First-principles data

| Formula | Space group | Method | Remark | Result |
|---|---|---|---|---|
| Ba8CaY3Cu12O24 | C2/m | r²SCAN+U | - | unit cell volume 1418 Å³; number of atoms in the cell 96 |
| Sc4CuGa3 | Pmm2 | r2SCAN meta-GGA | - | unit-cell volume 152.0 Å³; number of formula units Z 1 |
| RhTe | P21/c | r2SCAN meta-GGA | - | unit cell volume 163.4 Å³; number of formula units Z 4; volume per atom 20.43 Å³ |
| BaCo2(AsO4)2 | R-3 | r²SCAN+U | - | conventional cell volume (hexagonal axes, Z = 3) 512.1 Å³ |
| delafossite CuGaO2 | R-3m | CHGNet 0.3.0 (machine-learned potential) | - | conventional cell volume (hexagonal axes) 136.5 Å³; number of atoms in the cell 12 |
| CuAl3As2Te2 | P-4m2 | GGA-PBEsol | - | volume of the conventional unit cell (Z = 1) 198.8 Å³; volume per atom 24.86 Å³ |
| Cu5Au6Ga | Immm | r2SCAN meta-GGA | - | unit cell volume 355.2 Å³; number of formula units Z 2; volume per atom 14.80 Å³ |
| wurtzite ZnSe | P63mc | MACE-MPA-0 (machine-learned potential) | - | unit-cell volume (Z = 2) 95.23 Å³ |
| layered LiCoO2 | R-3m | vdW-DF2 | - | cell volume (hexagonal axes) 103.9 Å³; number of atoms in the cell 12 |
| TiAu2Zn2 | Cmcm | r²SCAN+SOC | - | cell volume V 315.4 Å³; number of formula units Z 4; volume per atom 15.77 Å³ |
| BaAl2O4 | Ama2 | r2SCAN meta-GGA | - | unit cell volume (28 atoms) 415.6 Å³ |
| ordered PbSi0.25Ge0.75 | R3m | DFT-LDA | - | volume of the unit cell (hexagonal axes) 697.9 Å³; number of atoms in the cell 24 |
| Ni3In2Bi2 | C2/m | MACE-MPA-0 (machine-learned potential) | - | volume of the conventional unit cell (Z = 2) 277.7 Å³ |
| ordered InP0.5As0.5 | P-4m2 | GGA-PBE | - | unit cell volume 112.0 Å³; number of atoms in the cell 4 |
| Cs2HfF4I2 | I4/mmm | r2SCAN meta-GGA | - | unit cell volume (18 atoms) 605.9 Å³ |
| In3FeIr4O14 | R-3m | r2SCAN meta-GGA | doubtful | volume of the unit cell (hexagonal axes) 738.1 Å³; number of atoms in the cell 66; volume per atom 11.18 Å³ |